Calculated properties

## Ta3Ag [Pm-3n]
HSE12 results
unit cell volume: 142.3 Å³
number of formula units Z: 2
volume per atom: 17.79 Å³

## Sc6PtSe2 [P-62m]
r2SCAN results
unit cell volume (Z = 1): 181.8 Å³

## K2HgF5 [C2/c]
r2SCAN results
unit cell volume (Z = 4): 592.0 Å³

## TiMoN [Pmn2_1]
r2SCAN+SOC results
unit cell volume: 71.99 Å³
number of atoms in the cell: 6